First-principles data

compound; space group; theory; magnetic moment per formula unit [μB]
BaSr4O5; R-3m; r2SCAN+rVV10; 0.00